First-principles data

With RPA@PBEsol, we obtain for intermetallic NbVRh₄Sn₂ (Cmmm) (remark: not the ground state; doubtful: it includes the strain energy of another functional's geometry) a ΔH_mix relative to VRh₂Sn (I4/mmm) and NbRh₂Sn (I4/mmm) of -5.359 meV atom⁻¹.